First-principles data

| Compound | Space group | System | Theory | Result |
|---|---|---|---|---|
| Nb3Rb2Cl9 | C2/m | 300 K | r2SCAN+rVV10 | heat-carrier mean free path (median) 9.2 nm; median vg (heat carriers) 1.3 km s⁻¹; median phonon scattering time for heat-carrying modes 5.9 ps |
| I-42d CuAlTe2(110) on R-3m GeSb2Te4(0001) | - | - | r2SCAN+rVV10 | work of separation per unit area 0.179 J/m2; shortest distance across the interface 2.93 angstrom; dipole potential step across the interface 0.482 eV |
| Rh7Tm4Ge6 | Im-3m | - | r²SCAN | electric field gradient Vzz at Ge 2.76 ×10²¹ V/m²; η of the EFG at Ge 0.00; absolute value of eQV_zz/h at the germanium nucleus 13.1 MHz; highest Ge NQR frequency 2.18 MHz |
| cuprous sulfate (Cu2SO4) | Fddd | - | r2SCAN+rVV10 | band-gap shift per unit pressure -38.1 meV/GPa; calculated dE_g/d ln V 1.78 eV; calculated volume deformation potential of the minimum direct band gap 1.82 eV; B 46.7 GPa |